Calculated properties

r²SCAN predicts that trigonal ZrNbCAs (space group P-3m1, #164) has a unit cell volume of 122.6 Å³, a number of formula units Z of 2 and a volume per atom of 15.33 Å³.
HSE predicts that tetragonal SnTcO<sub>4</sub> (space group I4<sub>1</sub>md, #109) has a unit cell volume of 276.0 Å³ and a number of formula units Z of 4.
r2SCAN+D3(BJ) predicts that monoclinic La<sub>4</sub>PbGeI<sub>4</sub> (space group C2/m, #12) has a unit cell volume (20 atoms) of 781.8 Å³.
r2SCAN+rVV10 gives orthorhombic YAl<sub>2</sub>N<sub>3</sub> (space group Imm2, #44) a unit cell volume (12 atoms) of 150.0 Å³.
r²SCAN predicts that cubic perovskite PbHfO<sub>3</sub> has a unit cell volume of 69.86 Å³ and a number of formula units Z of 1.
HSE gives rhombohedral YNiZn<sub>4</sub> (space group R3m, #160) a unit cell volume (hexagonal axes, Z = 3) of 289.1 Å³.
r2SCAN+SOC gives rhombohedral Lu<sub>3</sub>S<sub>2</sub> (space group R-3m, #166) a unit cell volume (hexagonal axes) of 328.6 Å³ and a number of atoms in the cell of 15.
r²SCAN predicts that monoclinic Ag<sub>5</sub>Au<sub>5</sub>Sn<sub>2</sub> (space group C2/m, #12) has a unit cell volume (24 atoms) of 440.9 Å³ and a volume per atom of 18.37 Å³.
GGA-PBEsol predicts that orthorhombic Sr<sub>2</sub>SnTiO<sub>6</sub> (space group Pmm2, #25) has a unit cell volume (Z = 1) of 126.5 Å³.
r²SCAN gives CoIn8 (space group P-62m) a unit cell volume of 211.1 Å³ and a number of atoms in the cell of 9.
PBE+D3(BJ) predicts that trigonal GeSi<sub>3</sub>C<sub>3</sub>Sn (space group P3m1, #156) has a unit cell volume (Z = 1) of 112.3 Å³.
HSE12 predicts that tetragonal Mg<sub>2</sub>BC<sub>2</sub> (space group I4/mmm, #139) has a unit cell volume of 114.7 Å³ and a number of formula units Z of 2.
r²SCAN predicts that cubic Ti<sub>2</sub>Rh<sub>6</sub>B (space group Fm-3m, #225) has a unit cell volume (36 atoms) of 481.0 Å³.
optB86b-vdW predicts that monoclinic NbS<sub>3</sub> (space group P2<sub>1</sub>/m, #11) has a unit cell volume (8 atoms) of 145.0 Å³.
GGA-PBEsol predicts that Zr2PtNi (space group P4/mmm) has a unit cell volume (4 atoms) of 68.23 Å³.
r²SCAN predicts that monoclinic Ca<sub>3</sub>NiZn<sub>3</sub> (space group C2/m, #12) has a unit cell volume (28 atoms) of 641.2 Å³.
rev-vdW-DF2 gives rhombohedral InRhF<sub>6</sub> (space group R-3, #148) a unit cell volume (hexagonal axes, Z = 3) of 311.3 Å³.
Stillinger-Weber (force field) gives monoclinic Cd<sub>2</sub>ZnS<sub>3</sub> (space group Cm, #8) a unit cell volume (12 atoms) of 276.2 Å³.
vdW-DF-cx gives L12 YbIn<sub>3</sub> a unit cell volume of 95.20 Å³ and a number of atoms in the cell of 4.
GGA-PBEsol gives Rb2S4SeTe (space group #1) a unit cell volume of 243.2 Å³ and a number of atoms in the cell of 8.
r2SCAN+U gives tetragonal Rb<sub>4</sub>AgCuAuF<sub>11</sub> (space group P4<sub>2</sub>/mmc, #131) a unit cell volume of 645.5 Å³ and a number of atoms in the cell of 36.
HSE gives YZrIn (space group P63/mmc) a unit cell volume (6 atoms) of 151.2 Å³.
r2SCAN+rVV10 predicts that trigonal WSTe (space group P-3m1, #164) has a unit cell volume of 130.2 Å³, a number of formula units Z of 2 and a volume per atom of 21.69 Å³.
MACE-MPA-0 (machine-learned potential) predicts that L12 Ni<sub>3</sub>Pt has a unit cell volume (4 atoms) of 48.85 Å³ and a volume per atom of 12.21 Å³.